Simulation summary

formula & space group & method & result \\
\hline
CdSnZnO3 & P4mm & LDA & unit cell volume 169.1 Å³; number of formula units Z 2 \\
ScMgSe$_{2}$I & I$\bar{4}$m2, No. 119 & PBEsol & unit cell volume 289.1 Å³; number of formula units Z 2; volume per atom 28.91 Å³ \\
Al$_{5}$Cu$_{4}$Rh & P4/m, No. 83 & r2SCAN & unit cell volume 129.7 Å³; number of formula units Z 1; volume per atom 12.97 Å³ \\
CsCdBr3 & P63/mmc & PBE & unit cell volume (Z = 2) 373.3 Å³ \\